Computed values

* LiCa₂InCl₆ (lithium calcium indium chloride) in R3, rhombohedral: r2SCAN+SOC spin splitting ΔEVB 3 meV, spin splitting ΔCB 5 meV, coefficient α of the linear-in-k spin splitting in the conduction band 0.09 eV Å
* RbAgPuBr₆ (rubidium silver plutonium bromide) in P3̄1c, trigonal: r2SCAN+U cell volume per atom 38.9 Å³ per atom
* Ba₂SH₂ in P3̄m1, trigonal, at 4.5 GPa: r²SCAN cell volume per atom 23.4 Å³ per atom
* Rb₃BaBi(P₂O₇)₂ in P2₁, monoclinic: r²SCAN electron DOS mass mde 6.6 m0, effective conduction band density of states (300 K) 4.2e+20 per cm³, gap to the next-higher conduction band 0.00 eV, effective hole mass 21 m0, effective hole mass for density of states calculations 8.9 m0, Nv at 300 K 6.7e+20 per cm³
* triclinic Mg₂B₂O₅: derived from diffusion Monte Carlo on cohesion (with LDA's fixed nodes) and from the RPA on formation and cohesion (on r2SCAN's orbitals) RPA underestimation of the cohesive energy 0.33 eV/atom
* Cu₂CoCl₄ (copper cobalt chloride) in I4̄2m, tetragonal: HSE calculated electronic band gap 3.04 eV
* K₂GaAlSe₄ (potassium gallium aluminum selenide) in C2/c, monoclinic: r²SCAN magnetic moment per atom 0.00 Bohr magnetons per atom
* intermetallic La₄Pd₁₂Sn in Im3̄m, cubic: r²SCAN Pd–Sn nearest-neighbor distance 2.65 Å, nearest-neighbour spacing d(Pd–Pd) 2.76 Å, La–Pd nearest-neighbor distance 3.08 Å
* zircon-type HfSiO₄, neodymium-on-hafnium substitution, in the growth that favours it most: r2SCAN with HSE06 band edges (remark: further charges may be stable) defect formation energy at the valence band maximum (q = +1) 3.60 eV, defect formation energy at the valence band maximum (q = 0) 3.01 eV, defect formation energy at the valence band maximum (q = -1) 3.84 eV
* intermetallic Ti₂V₄CoGa₃ in R3̄m, rhombohedral: r²SCAN crystal density 6.65 g/cm³, signed distance to the hull of all other phases (positive above) 111 meV atom⁻¹, atomisation energy per atom 4.41 eV/atom, density of states at the Fermi energy 0.58 per eV per atom
* Ti₄Sn₂N (titanium tin nitride) in Pbam, orthorhombic: r²SCAN cell volume per atom 16.7 Å³ per atom
* Rb2IrCl4F2 in C2/m: r2SCAN+rVV10 magnetic moment per atom 0.11 Bohr magnetons per atom